Calculated properties

r2SCAN predicts that La2RhZn in No. 11 has an elastic constant (C44) of 10.8 GPa, an elastic constant (C55) of 15.8 GPa, an elastic constant (C66) of 15.4 GPa, an elastic constant (C15) of -3.4 GPa, an elastic constant (C25) of -1.4 GPa and an elastic constant (C35) of -2.3 GPa.
r2SCAN gives Zr2Rh4Pt2B in No. 139 an elastic constant (C11) of 385 GPa, an elastic constant (C12) of 148 GPa, an elastic constant (C13) of 182 GPa, an elastic constant (C33) of 357 GPa, an elastic constant (C44) of 93.3 GPa and an elastic constant (C66) of 81.8 GPa.
r2SCAN predicts that MgZn2S3 in Cmc21 has an elastic constant (C11) of 112 GPa, an elastic constant (C12) of 56.1 GPa, an elastic constant (C13) of 45.2 GPa, an elastic constant (C22) of 112 GPa, an elastic constant (C23) of 45.6 GPa and an elastic constant (C33) of 125 GPa.
r2SCAN predicts that IrPtZnGa in No. 47 has an elastic constant (C11) of 244 GPa, an elastic constant (C12) of 202 GPa, an elastic constant (C13) of 192 GPa, an elastic constant (C22) of 327 GPa, an elastic constant (C23) of 156 GPa and an elastic constant (C33) of 315 GPa.
r2SCAN predicts that ScRu2Si in No. 63 has an elastic constant (C11) of 270 GPa, an elastic constant (C12) of 144 GPa, an elastic constant (C13) of 134 GPa, an elastic constant (C22) of 261 GPa, an elastic constant (C23) of 152 GPa and an elastic constant (C33) of 348 GPa.
r2SCAN gives domeykite (tricopper arsenide) an elastic constant (C11) of 158 GPa, an elastic constant (C12) of 90.5 GPa and an elastic constant (C44) of 48.7 GPa.
r2SCAN gives Mg2Ir2Si3 in C2/m an elastic constant (C11) of 233 GPa, an elastic constant (C12) of 83.4 GPa, an elastic constant (C13) of 72.7 GPa, an elastic constant (C22) of 284 GPa, an elastic constant (C23) of 132 GPa and an elastic constant (C33) of 255 GPa.
r2SCAN+U predicts that perovskite CrPuO3 has an elastic constant (C11) of 274 GPa, an elastic constant (C12) of 122 GPa, an elastic constant (C13) of 147 GPa, an elastic constant (C22) of 367 GPa, an elastic constant (C23) of 141 GPa and an elastic constant (C33) of 312 GPa.
r2SCAN gives TaWIr2 in No. 51 an elastic constant (C11) of 444 GPa, an elastic constant (C12) of 221 GPa, an elastic constant (C13) of 294 GPa, an elastic constant (C22) of 571 GPa, an elastic constant (C23) of 203 GPa and an elastic constant (C33) of 450 GPa.
r2SCAN gives Zn4Ga3Al4 in No. 38 an elastic constant (C11) of 122 GPa, an elastic constant (C12) of 56.2 GPa, an elastic constant (C13) of 50.1 GPa, an elastic constant (C22) of 135 GPa, an elastic constant (C23) of 41.3 GPa and an elastic constant (C33) of 130 GPa.
r2SCAN predicts that LaMg6In2 in No. 123 has an elastic constant (C11) of 79.1 GPa, an elastic constant (C12) of 21.9 GPa, an elastic constant (C13) of 36.8 GPa, an elastic constant (C33) of 59.7 GPa, an elastic constant (C44) of 34.9 GPa and an elastic constant (C66) of 35.3 GPa.
r2SCAN gives K2PbP4O12 in No. 82 an elastic constant (C16) of -4.1 GPa.
r2SCAN gives Y2AgIn in P4/mmm an elastic constant (C11) of 117 GPa, an elastic constant (C12) of 29.4 GPa, an elastic constant (C13) of 55.8 GPa, an elastic constant (C33) of 88.6 GPa, an elastic constant (C44) of 44.0 GPa and an elastic constant (C66) of 20.6 GPa.
r2SCAN predicts that Pd6AuIn8 in No. 148 has an elastic constant (C15) of -8.7 GPa.
r2SCAN predicts that Y4RuGa12 in Im-3m has an elastic constant (C11) of 159 GPa, an elastic constant (C12) of 54.1 GPa and an elastic constant (C44) of 48.2 GPa.
r2SCAN predicts that NbPd6Au in No. 123 has an elastic constant (C11) of 248 GPa, an elastic constant (C12) of 168 GPa, an elastic constant (C13) of 155 GPa, an elastic constant (C33) of 248 GPa, an elastic constant (C44) of 87.7 GPa and an elastic constant (C66) of 104 GPa.